* CrNiSi2 (space group Pnnm): DFT (r2SCAN) maximum local magnetic moment 2.72 μ_B, μ0M 0.00 T, absolute value of the spin polarization at EF 0.00 %, energy advantage of parallel spin alignment over the best alternative arrangement -70 meV per magnetic atom
* SmUN2 (space group P4/mmm): DFT (r2SCAN) (remark: 4f moments left out) maximum local magnetic moment 1.66 μ_B, μ0M 0.00 T, absolute value of the spin polarization at EF 0.00 %, energy advantage of parallel spin alignment over the best alternative arrangement -24 meV per magnetic atom
* MgMnTa2Se6 (space group P21/m): r²SCAN+rVV10 maximum local magnetic moment 4.28 μ_B, μ0M 0.00 T, absolute value of the spin polarization at EF 0.00 %, energy advantage of parallel spin alignment over the best alternative arrangement -99 meV per magnetic atom
* AgMn2AlTe4 (space group C2): r²SCAN+rVV10 maximum local magnetic moment 4.18 μ_B, μ0M 0.00 T, energy advantage of parallel spin alignment over the best alternative arrangement -373 meV per magnetic atom